First-principles data

Crystal  Method  Valence offset (film less substrate) [eV]  Conduction offset (film less substrate) [eV]
potassium telluride (110) [Fm3̄m]/indium oxide (110) [Ia3̄]  r2SCAN+rVV10 with HSE06 band edges  1.57  1.75
calcium orthostannate (111) [Pbam]/SrN₆(113) [Fddd]  r2SCAN+rVV10 with HSE06 band edges  -0.19  -0.63
hafnium oxide (001) [Pbca]/beryllium sulfide (110) [F4̄3m]  r2SCAN+rVV10 with HSE06 band edges  -2.67  -0.74
silver oxide (110) [Pn3̄m]/scandium vanadate (101) [I4₁/amd]  r2SCAN+rVV10 with HSE06 band edges  1.74  -1.37